DFT results

crystal	symmetry	functional	result
Zr2FeSi	Amm2	r2SCAN with spin–orbit coupling	MAE per unit volume 0.29 MJ/m³; magnetocrystalline anisotropy energy 0.13 meV per magnetic atom
Co3 Hf1 Sc2	P-3m1, trigonal	r2SCAN with spin–orbit coupling	MAE per unit volume 0.90 MJ/m³; magnetocrystalline anisotropy energy 0.18 meV per magnetic atom; magnetic polarization J (spin only) 0.16 T
V6O7F5	P1	r2SCAN with spin–orbit coupling	MAE per unit volume 0.051 MJ/m³; magnetocrystalline anisotropy energy 0.010 meV per magnetic atom; magnetic polarization J (spin only) 0.66 T
Mn1 Pt3	I4/mmm, tetragonal	r2SCAN with spin–orbit coupling	MAE per unit volume 5.98 MJ/m³; magnetocrystalline anisotropy energy 2.2 meV per magnetic atom
LiMnGaF6	P-31c	r2SCAN with spin–orbit coupling	MAE per unit volume -0.16 MJ/m³; magnetocrystalline anisotropy energy -0.098 meV per magnetic atom
A15 vanadium-gallium	Pm-3n, cubic	r2SCAN with spin–orbit coupling	MAE per unit volume -0.18 MJ/m³; magnetocrystalline anisotropy energy -0.021 meV per magnetic atom
Cu1 Ga1 Pd14	Amm2, orthorhombic	r2SCAN with spin–orbit coupling	MAE per unit volume 0.22 MJ/m³; magnetocrystalline anisotropy energy 0.027 meV per magnetic atom; magnetic polarization J (spin only) 0.17 T
Mn2 O6 Sr3	I4/mmm, tetragonal	r2SCAN with spin–orbit coupling	MAE per unit volume 1.20 MJ/m³; magnetocrystalline anisotropy energy 0.56 meV per magnetic atom